DFT results

Within DFT-LDA, SiSe$_{2}$F$_{5}$ (space group C2/m, no. 12) is found to have a volume of the conventional unit cell (16 atoms) of 237.4 Å³. Within optPBE-vdW, Ba$_{3}$SiO (space group Imma, no. 74) is found to have a cell volume V (Z = 4) of 622.7 Å³ and a volume per atom of 31.14 Å³. Within r2SCAN meta-GGA, CuAl$_{2}$Cr$_{3}$S$_{8}$ (space group R3m, no. 160) is found to have a volume of the unit cell (hexagonal axes, 42 atoms) of 735.8 Å³. Within r2SCAN meta-GGA, RhTe4 (space group P21/c) is found to have a volume of the conventional unit cell (Z = 2) of 285.8 Å³. Within PET-MAD-S 1.6 (machine-learned potential), ScZrCu$_{2}$Si$_{4}$ (space group P4mm, no. 99) is found to have a unit cell volume (Z = 1) of 124.8 Å³ and a volume per atom of 15.59 Å³. ScPb2TaO6 (space group P4/mmm) was studied in DFT (PBEsol), where its cell volume (10 atoms) equals 133.2 Å³ and its volume per atom equals 13.32 Å³. PbFe2F6 (space group P-31m) was studied in DFT (PBEsol), where its unit cell volume (Z = 1) equals 130.8 Å³. Within DFT (PBE), Nb2CO (space group R-3m) is found to have a volume of the unit cell (hexagonal axes, 12 atoms) of 138.9 Å³ and a volume per atom of 11.57 Å³. Within PET-MAD-S 1.6 (machine-learned potential), Ca$_{2}$PtPdPb$_{4}$ (space group Amm2, no. 38) (remark: doubtful: it relaxed to a cell whose proportions differ from the given one's by over 8%) is found to have a cell volume V of 405.6 Å³ and a number of formula units Z of 2. Within DFT (PBE), YScInN$_{3}$ (space group I4mm, no. 107) is found to have a unit-cell volume (Z = 2) of 157.4 Å³. Ta$_{2}$VRu$_{3}$ (space group P6$_{3}$/mmc, no. 194) was studied in r2SCAN meta-GGA, where its unit cell volume (Z = 2) equals 182.3 Å³. Ga$_{3}$OCl$_{5}$ (space group P2$_{1}$/c, no. 14) was studied in r²SCAN+rVV10, where its unit-cell volume (Z = 4) equals 937.4 Å³. Within PET-MAD-S 1.6 (machine-learned potential), half-Heusler TiRhSb (space group F-43m) is found to have a unit cell volume of 226.9 Å³, a number of formula units Z of 4 and a volume per atom of 18.91 Å³. Within r2SCAN meta-GGA, NaLi$_{2}$Zn$_{3}$P$_{3}$ (space group R3m, no. 160) is found to have a unit cell volume (hexagonal axes, Z = 3) of 430.4 Å³ and a volume per atom of 15.94 Å³. FeSi-type MnSi was studied in vdW-DF2, where its volume of the unit cell (8 atoms) equals 97.60 Å³. ThOS (space group P4/nmm, no. 129) was studied in r²SCAN+rVV10, where its unit cell volume (6 atoms) equals 106.1 Å³.